{"compound": "orthorhombic B2ReY(210) slab", "space_group": "Pnma", "method": "r²SCAN", "work function Φ [eV]": 3.92}
{"compound": "monoclinic RhSc5(20-1) slab", "space_group": "C2/m", "system": "a half layer of Sc termination above Sc and Sc", "method": "r²SCAN", "isotropic surface stress f (tensile positive) [N/m]": 0.9}
{"compound": "MnNi4Cu3", "space_group": "P2/c", "method": "r²SCAN", "Mn 3d PDOS at E_F (states/eV/Mn atom)": 0.27, "Ni 3d PDOS at E_F (states/eV/Ni atom)": 1.13, "Cu 3d PDOS at E_F (states/eV/Cu atom)": 0.15}
{"compound": "orthorhombic AgCrMnS4", "space_group": "Imma", "system": "T = 300 K", "method": "r²SCAN", "third- to second-order force ratio F_3/F_2 in percent at classical thermal displacements": 18, "percentage of the inverse lifetime of heat-carrying phonons due to four-phonon collisions": 7, "tunnelling contribution as a percentage of thermal conductivity": 4}
{"compound": "wurtzite AlN", "space_group": "P63mc", "system": "Ca on Al's site next to Y on Al's site", "method": "HSE", "transition level ε(+/0) measured from the VBM [eV]": 0.54, "transition level ε(+/0) measured down from the CBM [eV]": 5.06, "transition level ε(0/−) measured from the VBM [eV]": 1.08, "transition level ε(0/−) measured down from the CBM [eV]": 4.52}
{"compound": "orthorhombic AsCaFe2N", "space_group": "Cmcm", "method": "r²SCAN", "bulk elastic modulus [GPa]": 106}
{"compound": "Tl2PbZrSe4", "space_group": "C2/c", "method": "full matrix elements in PBEsol, on HSE06's bands", "mobility of holes computed using the full matrix elements [cm²/(V s)]": 140}
{"compound": "orthorhombic Pt5RhSn2", "space_group": "Pbam", "method": "r²SCAN", "product of resistivity and electron mean free path along the least favourable axis [×10⁻¹⁶ Ω m²]": 25.4}
{"compound": "orthorhombic VZn5", "space_group": "Cmmm", "method": "r²SCAN", "modulus of elasticity in shear [GPa]": 53.7, "Young's modulus of elasticity [GPa]": 137, "negative ratio of transverse to axial strain": 0.27, "ρ [g/cm^3]": 7.45, "bulk modulus [GPa]": 100, "elastic anisotropy (universal index)": 1.4}
{"compound": "orthorhombic PtSi (100) covered by cubic TiC (100)", "method": "r2SCAN+rVV10", "work per unit area to separate the interface into two free surfaces [J/m²]": 2.55, "d_min (film–substrate) [Å]": 1.84, "junction contact potential [eV]": -0.57}
{"compound": "In2SiTe", "space_group": "I-42d", "method": "r2SCAN and r2SCAN+rVV10", "highest polar longitudinal optical phonon frequency [cm^-1]": 367}
{"compound": "Zr3Ta", "space_group": "Cmcm", "method": "r²SCAN", "product of resistivity and electron mean free path along the least favourable axis [×10⁻¹⁶ Ω m²]": 16.1}
{"compound": "triclinic Ag4In4SeTe7", "space_group": "P1", "method": "MACE-MPA-0 (machine-learned potential)", "bulk elastic modulus [GPa]": 34}
{"compound": "Ca2AgGa3Al4", "space_group": "P-4m2", "method": "r²SCAN", "Ca 3d PDOS at E_F (states/eV/Ca atom)": 0.23, "Ag 4d PDOS at E_F (states/eV/Ag atom)": 0.052, "Ga 4s PDOS at E_F (states/eV/Ga atom)": 0.014, "Ga 4p PDOS at E_F (states/eV/Ga atom)": 0.18, "Al 3p PDOS at E_F (states/eV/Al atom)": 0.17}
{"compound": "amorphous Sb34As20Se46", "method": "r2SCAN+rVV10", "remark": "a learned potential made the glass; this method failed its lab check; its conductivities tend to be low", "κ_AF at 600 K [W m-1 K-1]": 0.161}
{"compound": "cubic HgTe8V4", "space_group": "F-43m", "method": "r2SCAN+rVV10", "μ_0M_s [T]": 0.21}